O₉Pb₃TiZr₂ [P3m1]; perturbation theory (r²SCAN); ε_inf specified in the AMSET settings 5.9
LuSnSbO6 [P312], temperature: 300, carriers: electrons, doping: 19; r2SCAN meta-GGA; ε_inf specified in the AMSET settings 3.8; AMSET input static dielectric constant ε0 11.8; effective polar optical phonon energy ħω_po 55 meV; longitudinal elastic stiffness given to AMSET 275 GPa
SnSe2 [P42/nmc], temperature: 300, bands: hse06, carriers: electrons, doping: 19; perturbation theory (r²SCAN); ε_inf specified in the AMSET settings 7.7
KO₂Sc [P6₃/mmc], temperature: 300, carriers: electrons, doping: 19; r2SCAN meta-GGA; ε_inf specified in the AMSET settings 3.6; AMSET input static dielectric constant ε0 15.1; effective polar optical phonon energy ħω_po 69 meV; longitudinal elastic stiffness given to AMSET 198 GPa